We ran r²SCAN on Mg$_6$ZnFe$_{17}$O$_{31}$N [P1] and found that its unit cell volume (Z = 1) is 595.3 Å³ and its volume per atom is 10.63 Å³.
We ran PBEsol on Tl$_2$ZnF$_4$ [I4/mmm] and found that its unit cell volume (Z = 2) is 231.3 Å³.
We ran MACE-MPA-0 (machine-learned potential) on TiRh$_5$Zn$_2$ [I4/mmm] and found that its unit cell volume (Z = 2) is 227.2 Å³.
When ZrRhSb [F$\bar{4}$3m] is calculated with vdW-DF3-opt1, the unit cell volume (12 atoms) is 247.2 Å³.